Computed values

We ran HSE06+D3 on Al3Ga5Te3Se5 (No. 156) and found that its cell volume V is 439.3 Å³, its number of formula units Z is 1 and its volume per atom is 27.46 Å³.
We ran MS1 on TaMgGe (No. 129) and found that its cell volume V is 110.4 Å³, its number of formula units Z is 2 and its volume per atom is 18.39 Å³.